half-Heusler HfIrAs by DFT-r2SCAN -> cell volume V (12 atoms) 226.8 Å³, volume per atom 18.90 Å³
zirconium(IV) silicate (ZrSiO4) (#141) by DFT-PBEsol -> unit cell volume (Z = 4) 262.2 Å³
PBr4 (Cm) by r²SCAN+D4 -> cell volume 696.4 Å³, number of atoms in the cell 20, volume per atom 34.82 Å³
ordered Si1.5Sn0.5C (#8) by DFT (LDA) -> cell volume V (12 atoms) 181.1 Å³
Ti4PdPt3Sn2Si2 (#35) by rSCAN -> unit cell volume (Z = 2) 437.3 Å³
C5H5FBrN (#11) by r²SCAN+D3(BJ) -> cell volume (26 atoms) 315.0 Å³
AuZnAl (#216) by DFT-r2SCAN -> unit cell volume 217.2 Å³, number of formula units Z 4, volume per atom 18.10 Å³
face-centered cubic palladium by rSCAN -> volume of the unit cell (4 atoms) 59.67 Å³
K2AgAsBr6 (Fm-3m) by r²SCAN+rVV10 -> unit cell volume (Z = 4) 1239 Å³
SrTa2P2O11 (#8) by PET-MAD-S 1.6 (machine-learned potential) -> volume of the conventional unit cell (32 atoms) 441.1 Å³
Al7As2Sb5 (#160) by PET-MAD-S 1.6 (machine-learned potential) -> unit-cell volume (hexagonal axes, Z = 3) 1159 Å³
Pt3Ni3Sb2 (#115) by PET-OMat-S (machine-learned potential) -> unit-cell volume 121.1 Å³, number of formula units Z 1
Cu3Al (Pmmn) by SevenNet-0 (machine-learned potential) -> conventional cell volume 99.32 Å³, number of formula units Z 2, volume per atom 12.41 Å³
TlSnF3 (R-3) by r²SCAN+rVV10 -> volume of the unit cell (hexagonal axes) 587.7 Å³, number of atoms in the cell 30
HfPd4Al3 (#166) by PET-OMAD-S (machine-learned potential) -> unit cell volume (hexagonal axes, 24 atoms) 362.5 Å³
RbLaSe2 (#166) by r²SCAN+rVV10 -> unit cell volume (hexagonal axes) 404.9 Å³, number of formula units Z 3
Pb2OF5 (#12) by SevenNet-l3i5 (machine-learned potential) -> cell volume 544.3 Å³, number of atoms in the cell 32
ordered Sn0.5Si0.5O2 (#65) by RPBE -> cell volume 127.0 Å³, number of atoms in the cell 12
double perovskite barium manganese tungstate by LDA+U (remark: not the ground state) -> unit cell volume (40 atoms) 532.9 Å³
GeC3 (P-6m2) by r²SCAN+rVV10 -> unit-cell volume (Z = 1) 52.62 Å³, volume per atom 13.15 Å³
ScWN3 (#11) by DFT-r2SCAN -> unit cell volume (10 atoms) 139.7 Å³, volume per atom 13.97 Å³
Ca5Al4Sn (P4/mmm) by DFT-HSE06 -> cell volume 262.1 Å³, number of atoms in the cell 10
BaCrSe3 (#221) by DFT-r2SCAN (remark: not the ground state) -> cell volume V (Z = 1) 126.2 Å³
MgHg2STe2 (#156) by DFT-r2SCAN -> volume of the unit cell 186.9 Å³, number of formula units Z 1
brannerite-type cadmium metavanadate by DFT-PBEsol -> cell volume V (Z = 2) 212.0 Å³
ordered Mg0.5Cd0.5O (#160) by DFT (LDA) -> conventional cell volume (hexagonal axes, 12 atoms) 164.5 Å³
In2SnTe (#122) by r²SCAN+rVV10 -> unit cell volume (Z = 4) 573.9 Å³, volume per atom 35.87 Å³
TlPbPuBr6 (P-31c) by r²SCAN+rVV10 -> cell volume 680.8 Å³, number of atoms in the cell 18
Ga7As2P2Sb3 (#1) by r²SCAN+SOC -> unit cell volume (Z = 1) 340.8 Å³
ordered InP0.4As0.6 (#160) by DFT-PBEsol -> unit cell volume (hexagonal axes) 811.3 Å³, number of atoms in the cell 30
calcium boride (CaB6) (#221) by optB86b-vdW -> unit cell volume 70.77 Å³, number of atoms in the cell 7, volume per atom 10.11 Å³
cuprite red copper oxide by DFT-PBEsol -> unit cell volume (Z = 2) 75.28 Å³